## BaCuGaP<sub>2</sub> (I-4m2, No. 119)
rev-vdW-DF2 results
cell volume V (10 atoms): 204.7 Å³

## PtNi<sub>3</sub>Al<sub>4</sub> (P4/mmm, No. 123)
DFT (PBE) results
unit cell volume (Z = 1): 102.2 Å³

## zinc-blende SiGe
GFN1-xTB (tight binding) results
unit-cell volume: 185.2 Å³
number of formula units Z: 4
volume per atom: 23.15 Å³

## La<sub>5</sub>PSe<sub>4</sub> (I4/mmm, No. 139)
DFT (PBEsol) results
volume of the unit cell (20 atoms): 542.6 Å³

## WRu (Pmma, No. 51)
DFT (r2SCAN) results
unit-cell volume (4 atoms): 58.88 Å³
volume per atom: 14.72 Å³

## Ta<sub>2</sub>SiC (P6<sub>3</sub>/mmc, No. 194)
MACE-MPA-0 (machine-learned potential) results
unit cell volume (8 atoms): 109.4 Å³

## Ti<sub>6</sub>Sn<sub>2</sub>As (P-62m, No. 189)
hybrid DFT (HSE06) results
volume of the unit cell (Z = 1): 159.1 Å³

## LiNpF6 (Fm-3m)
DFT (r2SCAN) results
volume of the conventional unit cell (32 atoms): 544.3 Å³